Simulation summary

Within r2SCAN, monoclinic La5Sn4 in No. 12 is found to have an average QTAIM atomic volume of La of 27.7 Å^3 and an average QTAIM atomic volume of Sn of 39.6 Å^3.
Within r2SCAN+rVV10, triclinic CsTaSiSe5 in No. 2 is found to have an average QTAIM atomic volume of Cs of 36.9 Å^3, an average QTAIM atomic volume of Ta of 13.6 Å^3, an average QTAIM atomic volume of Si of 8.2 Å^3 and an average QTAIM atomic volume of Se of 33.8 Å^3.
tetragonal Sc4ZrIn5 in No. 123 was studied in r2SCAN, where its average QTAIM atomic volume of Sc equals 13.8 Å^3, its average QTAIM atomic volume of Zr equals 18.7 Å^3 and its average QTAIM atomic volume of In equals 29.5 Å^3.
Within r2SCAN, cubic Hf6AuIn in No. 200 is found to have an average QTAIM atomic volume of Hf of 18.6 Å^3, an average QTAIM atomic volume of Au of 28.8 Å^3 and an average QTAIM atomic volume of In of 26.5 Å^3.
monoclinic BaIn3Bi2 in No. 12 was studied in r2SCAN+rVV10, where its average QTAIM atomic volume of Ba equals 30.1 Å^3, its average QTAIM atomic volume of In equals 27.5 Å^3 and its average QTAIM atomic volume of Bi equals 40.5 Å^3.
Sr2CuSi in R3m was studied in r2SCAN+rVV10, where its average QTAIM atomic volume of Sr equals 36.6 Å^3, its average QTAIM atomic volume of Cu equals 21.6 Å^3 and its average QTAIM atomic volume of Si equals 30.7 Å^3.
Within r2SCAN, monoclinic VPd3Au2 in No. 12 is found to have an average QTAIM atomic volume of V of 10.6 Å^3, an average QTAIM atomic volume of Pd of 16.0 Å^3 and an average QTAIM atomic volume of Au of 17.7 Å^3.
monoclinic Sc3Cu4Zn2 in No. 12 was studied in r2SCAN, where its average QTAIM atomic volume of Sc equals 11.4 Å^3, its average QTAIM atomic volume of Cu equals 18.2 Å^3 and its average QTAIM atomic volume of Zn equals 17.9 Å^3.
Within r2SCAN, orthorhombic Sc2Pt5Al in No. 55 is found to have an average QTAIM atomic volume of Sc of 9.1 Å^3, an average QTAIM atomic volume of Pt of 20.5 Å^3 and an average QTAIM atomic volume of Al of 5.5 Å^3.
Within r2SCAN+rVV10, trigonal CsErTa6Br18 in No. 163 is found to have an average QTAIM atomic volume of Cs of 41.6 Å^3, an average QTAIM atomic volume of Er of 15.5 Å^3, an average QTAIM atomic volume of Ta of 14.7 Å^3 and an average QTAIM atomic volume of Br of 32.2 Å^3.
trigonal KTlTaBr6 in No. 163 was studied in r2SCAN+rVV10, where its average QTAIM atomic volume of K equals 22.5 Å^3, its average QTAIM atomic volume of Tl equals 33.7 Å^3, its average QTAIM atomic volume of Ta equals 13.6 Å^3 and its average QTAIM atomic volume of Br equals 39.7 Å^3.
Within r2SCAN, trigonal Ba3YIr2O9 in No. 164 is found to have an average QTAIM atomic volume of Ba of 21.7 Å^3, an average QTAIM atomic volume of Y of 11.6 Å^3, an average QTAIM atomic volume of Ir of 11.4 Å^3 and an average QTAIM atomic volume of O of 12.3 Å^3.
cubic Sc4Bi3 in No. 220 was studied in r2SCAN+rVV10, where its average QTAIM atomic volume of Sc equals 13.8 Å^3 and its average QTAIM atomic volume of Bi equals 39.8 Å^3.
monoclinic Sn4As6P in No. 9 was studied in r2SCAN+rVV10, where its average QTAIM atomic volume of Sn equals 25.3 Å^3, its average QTAIM atomic volume of As equals 28.1 Å^3 and its average QTAIM atomic volume of P equals 18.7 Å^3.
Within r2SCAN, triclinic KEuMo2O8 in No. 2 is found to have an average QTAIM atomic volume of K of 18.9 Å^3, an average QTAIM atomic volume of Eu of 14.7 Å^3, an average QTAIM atomic volume of Mo of 10.0 Å^3 and an average QTAIM atomic volume of O of 15.0 Å^3.
cubic ScZrNiZn in No. 216 was studied in r2SCAN, where its average QTAIM atomic volume of Sc equals 11.1 Å^3, its average QTAIM atomic volume of Zr equals 16.0 Å^3, its average QTAIM atomic volume of Ni equals 21.4 Å^3 and its average QTAIM atomic volume of Zn equals 20.3 Å^3.